Calculated properties

When triclinic Li2MoTe3 [P-1] is calculated with DFT-r2SCAN, the conventional cell volume is 1988 Å³, the number of atoms in the cell is 72 and the volume per atom is 27.61 Å³.
We ran AM05 on BaLaNi2As2 [P-3m1] and found that its unit cell volume is 129.1 Å³ and its number of formula units Z is 1.
When rhombohedral B4PAsSb2 [R3m] is calculated with DFT-PBEsol, the unit cell volume (hexagonal axes, Z = 3) is 363.4 Å³.
We ran DFT-PBE on monoclinic Ga2Al2NAsP2 [Cm] and found that its cell volume V (32 atoms) is 590.5 Å³.